Simulation summary

## orthorhombic Cr₂NF₂Cl (Pmmm)
DFT (PBEsol) results
unit-cell volume (Z = 1): 72.73 Å³

## monoclinic La₂HCl₃ (C2/m)
r2SCAN+rVV10 results
cell volume V: 612.7 Å³
number of atoms in the cell: 24

## trigonal LaGaTe₃ (P3m1)
PBE+D3(BJ) results
conventional cell volume (Z = 1): 172.0 Å³

## TiNbCuRuAl4 (P-4m2)
DFT (PBE) results
cell volume (16 atoms): 243.7 Å³
volume per atom: 15.23 Å³

## Ag6InSb (P-6m2)
r2SCAN meta-GGA results
conventional cell volume: 151.5 Å³
number of formula units Z: 1
volume per atom: 18.94 Å³

## monoclinic holmia (C2/m)
DFT (PBE) results
volume of the conventional unit cell: 412.5 Å³
number of atoms in the cell: 30
volume per atom: 13.75 Å³

## tetragonal HoZrSb (I4/mmm)
r2SCAN+rVV10 results
unit cell volume: 297.5 Å³
number of atoms in the cell: 12
volume per atom: 24.79 Å³

## tetragonal SrGeO₄H₂ (I4̄2d)
r2SCAN meta-GGA results
unit cell volume (32 atoms): 361.3 Å³

## triclinic C₁₂H₁₈Cl₄N₂ (P1̄)
r2SCAN+rVV10 results
unit cell volume: 745.2 Å³
number of atoms in the cell: 72
volume per atom: 10.35 Å³

## monoclinic silicon dioxide (C2)
Tersoff (force field) results
unit cell volume (Z = 8): 447.5 Å³
volume per atom: 18.65 Å³

## K₄Si₂₃ clathrate
r2SCAN+D3 results
unit cell volume: 1075 Å³
number of atoms in the cell: 54
volume per atom: 19.90 Å³

## orthorhombic lithium tetrahydroborate (Pnma)
HSE06 hybrid DFT results
volume of the conventional unit cell: 207.6 Å³
number of atoms in the cell: 24